Calculations on InAg2Ca (No. 123) with vdW-DF-cx yield a unit cell volume (Z = 1) of 87.35 Å³.

With r²SCAN, we obtain for BaSeI (Immm) a conventional cell volume (12 atoms) of 499.8 Å³ and a volume per atom of 41.65 Å³.

With HSE06, we obtain for AlRhPt2 (No. 123) a unit cell volume of 56.81 Å³ and a number of atoms in the cell of 4.

With LDA, we obtain for InNaTe2 (No. 140) a unit-cell volume (16 atoms) of 462.4 Å³.

With AM05, we obtain for GaNi2CaSi (No. 107) a cell volume of 156.4 Å³ and a number of formula units Z of 2.

With r²SCAN, we obtain for CuW2P3 (No. 12) a volume of the unit cell (24 atoms) of 345.8 Å³.

With r2SCAN+rVV10, we obtain for copper tantalum telluride (Cu3TaTe4) (No. 215) a volume of the unit cell of 205.7 Å³ and a number of formula units Z of 1.

Calculations on rutile platinum dioxide (No. 136) with vdW-DF yield a unit cell volume of 70.26 Å³ and a number of atoms in the cell of 6.

With r²SCAN, we obtain for Cs3ReO4 (I-42m) a unit cell volume of 385.1 Å³, a number of formula units Z of 2 and a volume per atom of 24.07 Å³.

With PET-OMAD-S (machine-learned potential), we obtain for Sr3CaZn2W2O12 (P1) a unit cell volume of 244.2 Å³, a number of formula units Z of 1 and a volume per atom of 12.21 Å³.

Calculations on NiRhLa2B2N2 (No. 115) with LDA yield a volume of the conventional unit cell (Z = 1) of 103.1 Å³ and a volume per atom of 12.88 Å³.

Calculations on ThCo2PrLaSrO8 (No. 99) with HSE06 yield a conventional cell volume (Z = 1) of 197.8 Å³ and a volume per atom of 14.13 Å³.

Calculations on CoTiSi (No. 129) with OFR2 yield a volume of the unit cell (Z = 2) of 77.99 Å³.

Calculations on InGaAl3Sb5 (Cm) with PET-OMat-S+D3(BJ) (machine-learned potential) yield a cell volume of 602.8 Å³ and a number of formula units Z of 2.

Calculations on As3PTe6 (No. 6) with r2SCAN+D3(BJ) (remark: doubtful: the cells may differ in a second way, such as a distortion that only some of them made, so their differences needn't come from the stated change) yield a unit-cell volume (10 atoms) of 280.6 Å³.

With PBE+D3, we obtain for ZrPt (Cmcm) a volume of the conventional unit cell (8 atoms) of 149.9 Å³ and a volume per atom of 18.74 Å³.